{"compound": "trigonal SrMgAg2Zn2", "space_group": "P-3m1", "system": "(11-20) surface, film 4.5 angstroms in thickness", "method": "DFT (PBEsol)", "theoretical band gap Eg [eV]": 0.00}
{"compound": "monoclinic Pb2CN2Cl2", "space_group": "C2/m", "method": "hybrid DFT (HSE06)", "theoretical band gap Eg [eV]": 3.28}
{"compound": "triclinic CdAuF5", "space_group": "P-1", "system": "-0.75% equibiaxial strain in (001)", "method": "DFT (r2SCAN)", "theoretical band gap Eg [eV]": 2.52}
{"compound": "orthorhombic Al4N2AsSb", "space_group": "Pmm2", "system": "(100) biaxial strain, ε∥ = +2%, ε⊥ = 0", "method": "DFT (PBEsol)", "theoretical band gap Eg [eV]": 0.00}